Simulation summary

- Rh (001) on top of BaO (001): r2SCAN+rVV10 (remark: this method failed a lab check: a work of adhesion's change between two substrates) work of separation 1.23 J m⁻², work of adhesion (capped at twice the metal surface energy) 1.23 J m⁻², equilibrium wetting angle θ_eq 127 deg
- Ta2Nb3HfC6 (space group P3m1): PBEsol minimum optical phonon frequency ω_min at the Γ point (imaginary modes negative) 89.51 cm-1, 300 K lattice-scattering resistivity in the basal plane 22.64 uOhm cm, phonon resistivity ρ_ph parallel to c at T = 300 K 26.73 uOhm cm, λ 0.687, electron mean free path λ (300 K) 4.394 nm
- magnesium tin nitride Mg₄SnN₄ (space group P1̄): r2SCAN valence-band separation E_v1 − E_v2 0.03 eV
- intermetallic MnRh₃ (space group Cmmm): r2SCAN + spin-orbit coupling magnetocrystalline anisotropy constant 0.047 MJ/m³
- calcium silver copper fluoride CaAgCu₂F₈ (space group I4̄): r2SCAN (remark: has imaginary modes; without LO-TO splitting) highest Γ-point phonon frequency 514 cm-1
- La4Ti2MgZnN2 (space group I4/mmm): r2SCAN DOS within ~0.2 eV of E_F 0.674 states/eV per atom, electron spin polarization in an energy window around E_F 29.20 %, largest local magnetic moment (spin contribution) 0.739 μ_B
- Cd(H2PO4)2·2H2O (space group P21/c): r2SCAN+rVV10 electron effective mass 0.53 m₀
- Sr4Bi4Mn2Nb4O23 (space group C2/m): r2SCAN+U main component V_zz of the EFG tensor at Nb -2.73 ×10²¹ V/m², Nb quadrupolar asymmetry parameter η_Q 0.92, absolute value of eQV_zz/h at the niobium nucleus 21.2 MHz, maximum niobium nuclear quadrupole resonance (NQR) frequency 3.27 MHz
- arsenopyrite-type RuSbTe, p-type conduction: HSE06 + spin-orbit coupling maximum PF/τ at 300 K with a Seebeck coefficient of at least 100 μV/K in magnitude 6.6 ×10¹⁰ W/(m K² s)
- cesium gallium plutonium bromide Cs₃GaPu₂Br₉ (space group P3̄m1): r2SCAN+rVV10 net spin moment 0.00 Bohr magnetons per atom
- LiInSi2O6 (space group C2/c), electrons: r2SCAN + spin-orbit coupling Seebeck coefficient at 600 K and a carrier concentration of 1e+18 cm⁻³ -487 μV K⁻¹, Seebeck coefficient at 600 K and a carrier concentration of 1e+19 cm⁻³ -292 μV K⁻¹, Seebeck coefficient at 600 K and a carrier concentration of 1e+20 cm⁻³ -120 μV K⁻¹
- lithium silver fluoride Li₂AgF₄ (space group C2/c): HSE06 computed lowest direct bandgap 3.15 eV